| Compound | Space group | Functional | Result |
|---|---|---|---|
| Ru$_{9}$Pt | P$\bar{6}$m2 | MACE-MPA-0 (machine-learned potential) | unit cell volume (10 atoms) 140.3 Å³; volume per atom 14.03 Å³ |
| CuPt-ordered In$_{2}$PAs | - | SevenNet-l3i5 (machine-learned potential) | unit cell volume (hexagonal axes) 336.4 Å³; number of formula units Z 3 |
| Na$_{3}$Fe$_{2}$CuAs$_{3}$ | Cmme | r2SCAN | unit cell volume 676.4 Å³; number of formula units Z 4 |
| Co$_{2}$N | Pnnm | MACE-MPA-0 (machine-learned potential) | unit cell volume (Z = 2) 54.79 Å³; volume per atom 9.132 Å³ |
| Zn$_{2}$Ta$_{2}$O$_{7}$ | Fd$\bar{3}$m | PBEsol | unit cell volume (88 atoms) 1051 Å³ |
| Li$_{2}$Ta$_{3}$N$_{5}$ | C2/m | PET-MAD-S 1.6 (machine-learned potential) | unit cell volume (40 atoms) 397.4 Å³ |
| Au4Cu | I4/mmm | MACE-MPA-0 (machine-learned potential) | unit cell volume 169.0 Å³; number of formula units Z 2 |
| Ge$_{2}$STe$_{3}$ | P$\bar{3}$m1 | r²SCAN+rVV10 | unit cell volume 300.3 Å³; number of formula units Z 2 |
| AlB$_{2}$P$_{3}$ | P3m1 | PBEsol | unit cell volume (6 atoms) 85.24 Å³ |
| Ti2NbN3 | Immm | r2SCAN | unit cell volume 118.9 Å³; number of atoms in the cell 12; volume per atom 9.910 Å³ |
| AsTaO$_{4}$ | Cmmm | MACE-MPA-0+D3(BJ) (machine-learned potential) | unit cell volume (Z = 2) 147.5 Å³ |
| B2 ScPt | - | LDA | unit cell volume 33.67 Å³; number of formula units Z 1; volume per atom 16.83 Å³ |